{"formula": "BF4In", "sg": "Cmcm", "xc": "the Bethe-Salpeter equation (on r²SCAN's bands)", "lowest singlet exciton binding energy from the Bethe–Salpeter equation [eV]": 1.304, "energy separation from S1 to the first bright excitonic state [meV]": 0.000, "energy of the first non-dark singlet exciton relative to the lowest singlet [meV]": 0.000, "total oscillator strength density of the lowest-lying bright exciton [per nm³]": 6.08, "oscillator strength of the first bright exciton along its strongest polarization direction [per nm³]": 18.2, "exciton singlet–triplet splitting [meV]": 1854.8}
{"formula": "CsSn2F5", "sg": "Imm2", "xc": "the Bethe-Salpeter equation (on r²SCAN's bands)", "lowest singlet exciton binding energy from the Bethe–Salpeter equation [eV]": 0.882, "energy separation from S1 to the first bright excitonic state [meV]": 0.000, "total oscillator strength density of the lowest-lying bright exciton [per nm³]": 2.86, "oscillator strength of the first bright exciton along its strongest polarization direction [per nm³]": 8.6, "exciton singlet–triplet splitting [meV]": 1196.9}
{"formula": "AgTiOF3", "sg": "Pc", "xc": "the Bethe-Salpeter equation (on r²SCAN's bands)", "lowest singlet exciton binding energy from the Bethe–Salpeter equation [eV]": 0.978, "energy separation from S1 to the first bright excitonic state [meV]": 0.000, "total oscillator strength density of the lowest-lying bright exciton [per nm³]": 0.26, "oscillator strength of the first bright exciton along its strongest polarization direction [per nm³]": 0.8, "exciton singlet–triplet splitting [meV]": 40.4}
{"formula": "F2KN3P2", "sg": "Pnc2", "case": "gap: G0W0", "xc": "the Bethe-Salpeter equation (on r²SCAN's bands)", "lowest singlet exciton binding energy from the Bethe–Salpeter equation [eV]": 1.127, "energy separation from S1 to the first bright excitonic state [meV]": 0.000, "energy of the first non-dark singlet exciton relative to the lowest singlet [meV]": 0.000, "total oscillator strength density of the lowest-lying bright exciton [per nm³]": 2.40, "oscillator strength of the first bright exciton along its strongest polarization direction [per nm³]": 7.2, "exciton singlet–triplet splitting [meV]": 192.2}
{"formula": "sulvanite Cu3NbSe4", "sg": "P-43m", "xc": "the Bethe-Salpeter equation (on r²SCAN's bands)", "lowest singlet exciton binding energy from the Bethe–Salpeter equation [eV]": 0.367, "energy of the first non-dark singlet exciton relative to the lowest singlet [meV]": 70, "exciton singlet–triplet splitting [meV]": 137.6}
{"formula": "BF6ISn2", "sg": "P1", "xc": "the Bethe-Salpeter equation (on r²SCAN's bands)", "lowest singlet exciton binding energy from the Bethe–Salpeter equation [eV]": 1.065, "energy separation from S1 to the first bright excitonic state [meV]": 0.000, "total oscillator strength density of the lowest-lying bright exciton [per nm³]": 7.68, "oscillator strength of the first bright exciton along its strongest polarization direction [per nm³]": 23.0, "exciton singlet–triplet splitting [meV]": 462.9}
{"formula": "Cl2CuH4N", "sg": "I-4", "xc": "the Bethe-Salpeter equation (on r²SCAN's bands)", "lowest singlet exciton binding energy from the Bethe–Salpeter equation [eV]": 0.614, "energy separation from S1 to the first bright excitonic state [meV]": 0.000, "total oscillator strength density of the lowest-lying bright exciton [per nm³]": 0.59, "exciton singlet–triplet splitting [meV]": 167.4}
{"formula": "AlF3HK", "sg": "Pmmm", "xc": "the Bethe-Salpeter equation (on r²SCAN's bands)", "lowest singlet exciton binding energy from the Bethe–Salpeter equation [eV]": 1.984, "energy separation from S1 to the first bright excitonic state [meV]": 0.000, "total oscillator strength density of the lowest-lying bright exciton [per nm³]": 6.48, "oscillator strength of the first bright exciton along its strongest polarization direction [per nm³]": 19.4, "exciton singlet–triplet splitting [meV]": 1278.3}
{"formula": "AgCsO6P2", "sg": "C2", "case": "gap: G0W0", "xc": "the Bethe-Salpeter equation (on r²SCAN's bands)", "lowest singlet exciton binding energy from the Bethe–Salpeter equation [eV]": 1.793, "energy of the first non-dark singlet exciton relative to the lowest singlet [meV]": 0.000, "exciton singlet–triplet splitting [meV]": 520.3}
{"formula": "Cs2KInCl6", "sg": "Fm-3m", "xc": "the Bethe-Salpeter equation (on r²SCAN's bands)", "lowest singlet exciton binding energy from the Bethe–Salpeter equation [eV]": 1.502, "energy separation from S1 to the first bright excitonic state [meV]": 430, "total oscillator strength density of the lowest-lying bright exciton [per nm³]": 1.63, "oscillator strength of the first bright exciton along its strongest polarization direction [per nm³]": 1.6, "exciton singlet–triplet splitting [meV]": 210.3}
{"formula": "CF2KO3Y", "sg": "R3m", "case": "gap: HSE06", "xc": "the Bethe-Salpeter equation (on r²SCAN's bands)", "lowest singlet exciton binding energy from the Bethe–Salpeter equation [eV]": 2.847, "energy separation from S1 to the first bright excitonic state [meV]": 1351, "energy of the first non-dark singlet exciton relative to the lowest singlet [meV]": 167, "total oscillator strength density of the lowest-lying bright exciton [per nm³]": 4.54, "oscillator strength of the first bright exciton along its strongest polarization direction [per nm³]": 6.8, "exciton singlet–triplet splitting [meV]": 261.9}
{"formula": "Na2WO4", "sg": "C2/c", "case": "gap: G0W0", "xc": "the Bethe-Salpeter equation (on r²SCAN's bands)", "lowest singlet exciton binding energy from the Bethe–Salpeter equation [eV]": 1.998, "energy separation from S1 to the first bright excitonic state [meV]": 371, "energy of the first non-dark singlet exciton relative to the lowest singlet [meV]": 46, "total oscillator strength density of the lowest-lying bright exciton [per nm³]": 0.29, "oscillator strength of the first bright exciton along its strongest polarization direction [per nm³]": 0.9, "exciton singlet–triplet splitting [meV]": 571.5}